First-principles data

## InAuNiSn (P3m1), +0.75% biaxial strain in the (11-20) plane
GGA-PBEsol results
computed band gap: 0.00 eV

## In3GaPAs3 (Cm), (010) surface, 6.3 Å film
HSE results
computed band gap: 1.03 eV

## orthorhombic Ti$_{6}$RuCu$_{5}$ (Cmm2)
HISS results
computed band gap: 0.00 eV

## elpasolite Rb$_{2}$KCuF$_{6}$
r²SCAN results
computed band gap: 2.34 eV

## CuAl$_{2}$O$_{4}$ spinel
GGA-PBE results
computed band gap: 0.00 eV

## tetragonal CaAg$_{2}$Ge$_{2}$ (I4/mmm), +4.5% biaxial strain in the (001) plane
HSE results
computed band gap: 0.00 eV

## triclinic Zn$_{4}$Si$_{3}$GeO$_{12}$ (P$\bar{1}$)
evGW@r²SCAN results
computed band gap: 6.46 eV

## KRhSe2 (R-3m)
r²SCAN results
computed band gap: 1.03 eV

## rhombohedral Rb$_{2}$KPu$_{3}$O$_{12}$ (R$\bar{3}$m)
HSE results
computed band gap: 2.49 eV

## MoAs2 (Cmc21), +1% biaxial strain in the (001) plane
HSE results
computed band gap: 0.00 eV
expt.: unstrained MoAs2 (C2/m): band gap = 0 eV (a metal, no gap)

## tetragonal Pd$_{4}$Ag$_{3}$Bi (I4/mmm)
HSE results
computed band gap: 0.00 eV

## monoclinic Ba$_{2}$NbO(PO$_{4}$)$_{2}$F (P2$_{1}$)
HSE results
computed band gap: 4.83 eV